First-principles data

1. cubic perovskite barium titanate: r2SCAN B_0 181 GPa; vs measured: bulk modulus 200 GPa (cubic perovskite)
2. K2TaCl6 (potassium hexachlorotantalate(IV)) (Fm-3m): r2SCAN+rVV10 B_0 20 GPa